Calculated properties

crystal & symmetry & method & result \\
\hline
monoclinic NpGaNaO5 & C2/c, no. 15 & r2SCAN+U & maximum integrated spin magnetization within an atomic sphere 1.05 μB; energy of the most stable non-altermagnetic spin configuration with respect to the most stable altermagnetic one -0.5 meV per magnetic atom \\
hexagonal VS2 & P-6m2, no. 187 & r2SCAN+rVV10 & maximum integrated spin magnetization within an atomic sphere 0.92 μB \\
cubic InMnRh2 & Fm-3m, no. 225 & DFT-r2SCAN & maximum integrated spin magnetization within an atomic sphere 4.03 μB \\